{"compound": "BaSr3Bi2O", "space_group": "I4mm", "method": "r2SCAN and r2SCAN+rVV10", "remark": "signs depend on the cell's orientation", "linear electrooptic coefficient r13 (ionic term) [pm/V]": -2.12, "linear electrooptic coefficient r33 (ionic term) [pm/V]": 1.47, "linear electrooptic coefficient r51 (ionic term) [pm/V]": -1.29}
{"compound": "MgGa2TeSe3", "space_group": "P1", "method": "r2SCAN and r2SCAN+rVV10", "remark": "signs depend on the cell's orientation", "linear electrooptic coefficient r41 (ionic term) [pm/V]": -0.41, "linear electrooptic coefficient r52 (ionic term) [pm/V]": -0.33, "linear electrooptic coefficient r63 (ionic term) [pm/V]": 0.08, "linear electrooptic coefficient r23 (ionic term) [pm/V]": -0.23, "linear electrooptic coefficient r11 (ionic term) [pm/V]": -0.40, "linear electrooptic coefficient r53 (ionic term) [pm/V]": -0.34}